At the vdW-DF-cx level, Ti3Co2NiGe3 (space group #38) shows a net moment of 0.03 μB/formula unit.